DFT results

Sc2Zn16Sn (R3m, #160) | DFT (r2SCAN) | reflectance trough wavelength: 670 nm | reflectivity at the dip: 59 %